Simulation summary

r²SCAN with spin–orbit coupling predicts that holes in Dion–Jacobson layered perovskite rubidium calcium tantalate has a maximum PF/τ at 300 K of 20 ×10¹⁰ W/(m K² s), a maximum PF/τ at 600 K of 30 ×10¹⁰ W/(m K² s) and a maximum PF/τ at 900 K of 36 ×10¹⁰ W/(m K² s).
DFT (r2SCAN) gives cuspidine-type La₄Ga₂O₉ a hole eff. mass (28° from c) of 13 m0, a hole effective mass along the b axis of 16 m0 and a m* of holes at 28° from the normal to (100) of 18 m0.
DFT (r2SCAN) predicts that La₅Ga₃ (space group I4/mcm, tetragonal) has a Ga–Ga nearest-neighbor distance of 3.16 Å, a nearest-neighbour La–Ga distance of 3.16 Å and a La–La nearest-neighbor distance of 3.16 Å.
DFT (r2SCAN) predicts that Mg₄Zn₂GeO₈ (space group I4/mmm, tetragonal) has a mean atomic volume of 10.0 Å³ per atom.
r²SCAN with spin–orbit coupling predicts that holes in ScTiSbO6 (space group P-31c) has a maximum PF/τ at 300 K of 26 ×10¹⁰ W/(m K² s), a maximum PF/τ at 600 K of 42 ×10¹⁰ W/(m K² s) and a maximum PF/τ at 900 K of 45 ×10¹⁰ W/(m K² s).
r²SCAN+U predicts that cobalt metavanadate (CoV₂O₆) (space group C2/c, monoclinic) has an incompressibility of 67 GPa.
DFT (r2SCAN) predicts that a (010) slab of Pr₂SiO₄(CN₂) (space group P1̄, triclinic) (N termination above O) has a surface formation energy of 0.58 J m-2.
DFT (r2SCAN) gives SrPd₃Au₉ (space group C2/m, monoclinic) a color coordinate L* of 78, an a* (CIELAB colour) of 2, a b* (CIELAB color) of 4 and a CIELAB chroma of 4.
r²SCAN+rVV10 gives BaGa2GeSe6 (space group C2/c) an E_above_hull of 98 meV atom⁻¹, a cohesive energy of 3.75 eV/atom and a density of 4.63 g cm⁻³. In experiments on BaGa2GeSe6 (trigonal, R3), the density is 5.201 g/cm³ (calculated from lattice parameters, X-ray).
DFT (r2SCAN) predicts that Ti₂NbPt₃ (space group Imma, orthorhombic) has a logarithmic volume derivative of the magnetic moment of 2.62 and a B of 219 GPa.
r²SCAN+rVV10 predicts that MnTc₂O₈ (space group C2/m, monoclinic) has a hole effective mass along the a axis of 6.1 m0 and a hole effective mass along the b axis of 12 m0.
MACE-MPA-0 (machine-learned potential) gives Cu₂CdSnTe₄ (space group I4̄2m, tetragonal) ((110) plane strained biaxially by +2.4%) a ΔE vs. the undeformed cell of 8.004 meV atom⁻¹ and a mean in-plane stress (negative in compression) of 1.676 GPa.
HSE12s+SOC predicts that ZnAl₂B₆ (space group P6/mmm, hexagonal) has a calculated bandgap of 0.00 eV.
r²SCAN+rVV10 predicts that a-Si₀.₇₅Y₀.₂₅O₀.₉₃₈N₀.₆₂₅ (remark: a learned potential made the glass) has a Cahill-Pohl minimum thermal conductivity at 300 K of 1.2 W/(m K), a Cahill-Pohl minimum thermal conductivity at high temperature of 1.4 W/(m K), a speed of sound (longitudinal) of 6.71 km/s and a shear wave velocity of 3.69 km/s.
DFT (r2SCAN) predicts that CrNi5Zn4 (space group P4/mmm) has an incompressibility of 168 GPa.
DFT (r2SCAN) gives Ti₄WIn₃ (space group P4/mmm, tetragonal) an incompressibility of 112 GPa.
HSE06+D3 gives cubic diamond (carbon) a calculated smallest valence-to-conduction band separation at the same k-point of 7.07 eV. In the lab, it shows a smallest direct gap of 7.4 eV (diamond, single crystal, 300 K, type IIa, optical).
DFT-PBEsol gives AgF (space group P63/mmc) (-1.2% biaxial strain in the (0001) plane) a calculated bandgap of 0.00 eV. Experiment gives unstrained AgF (Fm-3m) a band gap of 2.8 eV.
r²SCAN+D3(BJ) gives SrHN (space group I4mm, tetragonal) (remark: without LO-TO splitting) a highest optical phonon frequency at Γ of 3335 cm-1.
r²SCAN+rVV10 predicts that CdI2-type SiS2 (space group P-3m1) (remark: doubtful: it includes the strain energy of another functional's geometry) has an E_form of -0.71 eV/atom. As measured, SiS2 (Ibam) has a formation enthalpy of -250.6 kJ/mol (298 K).
DFT (r2SCAN) gives hexagonal rhodium monoboride a mean atomic volume of 10.1 Å³ per atom.
hybrid DFT (HSE06) predicts that Gd2WO6 (space group P2/c) has an ε_inf of 4.34, a n of 2.08, a birefringence magnitude of 0.090, a R (below Eg) of 0.123 and an electronic contribution to the polarizability of 14.6 Å³ per formula unit.
DFT (r2SCAN) predicts that Ni₆Zn₂B (space group Fm3̄m, cubic) has an E_form of -0.20 eV/atom.
DFT (r2SCAN) predicts that CeSn3 (space group Pm-3m) has a cohesive energy E_coh of 3.95 eV/atom.